Computed values

Compound  Space group  Method  Mean distance from the Ti site to its 7 nearest neighbours [Å]
baddeleyite-type titanium(IV) oxide  P2$_1$/c  r2SCAN  2.026